According to HSE06, the K_Sn-K_Sn associate in romarchite (tin monoxide) has a binding energy for Fermi energy at the valence band edge (> 0 is attractive) of -0.21 eV, a binding energy for Fermi energy at mid-gap (> 0 is attractive) of -0.21 eV, a binding energy for Fermi energy at the conduction band edge (> 0 is attractive) of -0.21 eV and a binding energy for neutral defects (> 0 is attractive) of -0.21 eV. At the r2SCAN+rVV10 level, melt-quenched amorphous 54.3SnO2–37ZnO–8.7Al2O3 (mol%) (remark: a learned potential made the glass) shows an average Born effective charge of Al of 2.95 e, an average Born effective charge of O of -2.02 e, an average Born effective charge of Sn of 3.97 e and an average Born effective charge of Zn of 2.21 e.